DFT results

DFT-r2SCAN predicts that Yb2OS2 (P21/c) has an occupation n_3p per S atom of 4.6 and a centre of gravity of the occupied S 3p states with respect to the Fermi energy of -1.96 eV.
r2SCAN+U+rVV10 predicts that Ni(BF<sub>4</sub>)<sub>2</sub> (C2/c) has an energy above the convex hull of 18 meV/atom and a ρ<sub>calc</sub> of 3.03 g cm⁻³.
r2SCAN with HSE06 band edges predicts that a phosphorus interstitial (P<sub>i</sub>) in zinc-blende AlP has a zero-phonon line energy E<sub>ZPL</sub> for capture of a hole by the defect with charge 0 of 1.31 eV, a reorganisation energy λ for hole capture by a centre of charge 0 of 0.78 eV, a mean phonon energy of the q → q + 1 hole-capture transition with q = 0 of 24 meV, a classical barrier height E<sub>b</sub> for nonradiative h⁺ capture at q = 0 of 0.09 eV, a peak emission energy E<sub>em</sub> for hole capture at charge 0 (if radiative) of 0.53 eV and a spectral width of the emission at room temperature (h⁺ capture, initial q = 0) of 0.49 eV.
r2SCAN+U predicts that Bi2FeSnO6 (P2_1/c, no. 14) has a m<sub>e</sub>* at 19° from c of 0.59 m0, a m<sub>e</sub>* (19° from a*) of 1.2 m0 and an electron effective mass along [010] of 2.3 m0.
r2SCAN+rVV10 shifted to the HSE06 gap predicts that K<sub>2</sub>TaBr<sub>2</sub>Cl<sub>4</sub> (C2/m) has an index of refraction at 19° to the a-axis for a wavelength of 589 nm of 1.59, an index of refraction at 589 nm for light polarized 38° from the c-axis of 1.71 and a n(589 nm) at 33° from the b axis of 1.79.
r2SCAN with HSE06 band edges predicts that Dy on Pt's site in ZnPtF6 (R-3) (in the growth that favours it most) (remark: further charges may be stable) has a ΔE<sub>f</sub>(q = 0) with the Fermi energy at the VBM of 1.69 eV and a ΔE<sub>f</sub>(q = -1) with the Fermi energy at the VBM of 3.13 eV.
DFT-r2SCAN predicts that Yb<sub>2</sub>In (Pnma) has a nearest-neighbour Yb–In distance of 3.15 Å.
DFT-r2SCAN predicts that CrMn4Ru (C2) has a ρ<sub>calc</sub> of 7.40 g cm⁻³.